Ti2CoPd3Ge3 [Amm2]
functional: HSE
remark: doubtful
volume of the conventional unit cell: 276.5 Å³
number of atoms in the cell: 18

BeSiN2 [Pca2_1]
functional: GGA-PBEsol
volume of the unit cell (16 atoms): 136.0 Å³
volume per atom: 8.503 Å³

shandite-type Ni3Sn2S2 [R-3m]
functional: MACE-MPA-0 (machine-learned potential)
unit cell volume (hexagonal axes, Z = 3): 345.1 Å³

Ta2SiB [P6_3/mmc]
functional: N12
cell volume V: 111.7 Å³
number of formula units Z: 2

Sn4TiS4Se6 [P3m1]
functional: HSE06+D3(BJ)
unit-cell volume: 341.1 Å³
number of formula units Z: 1
volume per atom: 22.74 Å³

Hf2TiC3 [Immm]
functional: GGA-PBEsol
volume of the unit cell (Z = 2): 138.0 Å³
volume per atom: 11.50 Å³

MgGaAlSe2Te2 [C2]
functional: r²SCAN
volume of the conventional unit cell (Z = 2): 407.8 Å³

ScTiFe3Re [R3m]
functional: r²SCAN
remark: not the ground state; doubtful
volume of the conventional unit cell (hexagonal axes): 261.7 Å³
number of atoms in the cell: 18